hybrid DFT (HSE06) gives tetragonal BaCoNiAs₂ (space group I4̄m2, no. 119) (remark: doubtful: it relaxed to a cell whose proportions differ from the given one's by over 8%; other calculations of this phase find no net moment) a total spin moment of 2.25 μB/formula unit.
DFT (r2SCAN) gives orthorhombic Hf₅Ge₂Si₂ (space group Cmce, no. 64) a total spin moment of 0.00 μB/formula unit.